HfPbB (space group P-3m1); revTPSS; density ρ: 12.47 g/cm³; N(EF): 0.47 per eV per atom
HgZn2AsI3 (space group Pmm2); r2SCAN+rVV10; density ρ: 5.66 g/cm³; signed distance to the hull of all other phases (positive above): 60 meV atom⁻¹; cohesive energy (E_coh): 2.06 eV atom⁻¹
MgSe (space group R-3m); r2SCAN+rVV10 (remark: elastically unstable); density ρ: 2.95 g/cm³ [experiment: MgSe (rock salt, Fm-3m): density 4.2 g/cm³]
HfIrCuSn (space group F-43m); DFT-r2SCAN (remark: elastically unstable); density ρ: 13.8 g/cm³
Pd5Pt4 (space group I4/mmm); DFT-r2SCAN (remark: elastically unstable); density ρ: 15.9 g/cm³
NbSe5 (space group Cmcm); r2SCAN+rVV10; density ρ: 5.41 g/cm³; signed distance to the hull of all other phases (positive above): 61 meV atom⁻¹; cohesive energy (E_coh): 3.86 eV atom⁻¹; N(EF): 0.24 per eV per atom
Sn3Se (space group Pmm2); r2SCAN+rVV10; density ρ: 6.61 g/cm³; signed distance to the hull of all other phases (positive above): 75 meV atom⁻¹; cohesive energy (E_coh): 3.44 eV atom⁻¹; N(EF): 0.35 per eV per atom
CaCrO3 (space group Pnma); DFT-r2SCAN; density ρ: 4.45 g/cm³; signed distance to the hull of all other phases (positive above): 33 meV atom⁻¹; cohesive energy (E_coh): 5.50 eV atom⁻¹
CuAu-ordered Ga2SbAs (space group P-4m2); r2SCAN+rVV10; density ρ: 5.49 g/cm³; signed distance to the hull of all other phases (positive above): 35 meV atom⁻¹; cohesive energy (E_coh): 3.27 eV atom⁻¹
Li6TiSi (space group Pmn21); DFT-r2SCAN; density ρ: 1.24 g/cm³; signed distance to the hull of all other phases (positive above): 56 meV atom⁻¹; cohesive energy (E_coh): 2.52 eV atom⁻¹; N(EF): 0.44 per eV per atom
ScNb4Te4 (space group I4/m); r2SCAN+rVV10; density ρ: 7.71 g/cm³; signed distance to the hull of all other phases (positive above): 174 meV atom⁻¹; cohesive energy (E_coh): 5.11 eV atom⁻¹; N(EF): 0.49 per eV per atom
Nb2VC2 (space group R-3m), no spin; DFT-r2SCAN; density ρ: 7.20 g/cm³; cohesive energy (E_coh): 7.11 eV atom⁻¹; N(EF): 0.378 per eV per atom
Ti–Ba–O glass (23.4 at.% Ti, 14.9 at.% Ba and 61.7 at.% O); r2SCAN+rVV10 (remark: a learned potential made the glass); density ρ: 4.513 g/cm³; elastic modulus: 67.5 GPa; mean coordination of the cations: 6.21; average bond length: 2.351 Å; per-atom formation energy: -3.36 eV atom⁻¹
ordered Cu2GeTe0.5S0.5Se2 (space group Cm), (1,1) superlattice; DFT-r2SCAN; density ρ: 5.552 g/cm³; nearest-neighbor distance averaged over all atoms: 2.363 Å; length of lattice vector a: 6.826 Å; b-axis lattice constant: 11.76 Å; lattice constant c: 6.523 Å; angle β between the conventional lattice vectors a and c: 90.50 degrees
MoSb2O6 (space group P-1); DFT-r2SCAN; density ρ: 5.60 g/cm³; signed distance to the hull of all other phases (positive above): -9 meV atom⁻¹; cohesive energy (E_coh): 4.81 eV atom⁻¹
Cr2Fe (space group Fmmm); DFT-r2SCAN (remark: elastically unstable); density ρ: 6.83 g/cm³